Task: estimate the r2SCAN result for orthorhombic Hf₂(O₂)(PO₄)₂ (Cmce).
Answer: conventional cell volume (56 atoms) 684.3 Å³

Task: estimate the r2SCAN result for tetragonal CuTa₄W₅ (P4/mmm).
Answer: unit-cell volume (Z = 1) 162.6 Å³

Q: What does PBE+U give for Ag14Fe2O9 (P-3)?
A: The unit cell volume (Z = 1) is 378.2 Å³ and the volume per atom is 15.13 Å³.

Q: What does PBEsol give for monoclinic HfTi₂NiSi₄ (Pm)?
A: The unit cell volume (8 atoms) is 118.3 Å³ and the volume per atom is 14.79 Å³.

Q: What does r²SCANh+SOC give for Cd2Zn5S5Te2 (R3m)?
A: The unit-cell volume (hexagonal axes) is 993.9 Å³, the number of formula units Z is 3 and the volume per atom is 23.67 Å³.

Q: What does GFN1-xTB (tight binding) give for Sn2Ge5C (P3m1)?
A: The unit-cell volume is 182.6 Å³, the number of atoms in the cell is 8 and the volume per atom is 22.83 Å³.

Task: estimate the r²SCAN+rVV10 result for monoclinic Cr₂Sn₂S₅ (P2/c).
Answer: conventional cell volume 374.6 Å³ and number of atoms in the cell 18

Q: What does r2SCAN give for orthorhombic MgCdHg₂Se₄ (Pmm2)?
A: The conventional cell volume is 228.4 Å³ and the number of atoms in the cell is 8.

Task: estimate the r²SCAN+rVV10 result for orthorhombic Rb₂TlPo₆ (Immm).
Answer: conventional cell volume 766.4 Å³ and number of formula units Z 2

Q: What does MACE-MPA-0 (machine-learned potential) give for tetragonal RhPt₅Ru₄ (P4/mmm)?
A: The unit-cell volume is 146.9 Å³ and the number of formula units Z is 1.

Task: estimate the LDA result for CrSnO2 (P63/mmc).
Answer: cell volume 102.5 Å³ and number of formula units Z 2

Task: estimate the r2SCAN result for orthorhombic ZnGe₂S₃ (Amm2).
Answer: unit cell volume (12 atoms) 268.3 Å³